At the r2SCAN meta-GGA level, Rb2NbBr6 [C2/m, No. 12] shows an average distance from the Rb site to its 5 nearest neighbors of 3.750 Å.